[r2SCAN+rVV10] W (110)/NbC (001) (rock salt structure) interface: work of separation (WoS) = 3.96 J/m^2, W_adh (upper limit 2 × metal surface energy) = 3.96 J/m^2, wetting angle = 89.4 degrees, interface spacing = 1.44 Å
[r2SCAN+rVV10] R-3m Bi(01-12) on Pnma NiSi(011): work of interfacial separation = 1.27 J/m^2, minimum atom–atom distance between film and substrate = 2.68 Å, Φ(film) − Φ(substrate) = -0.690 eV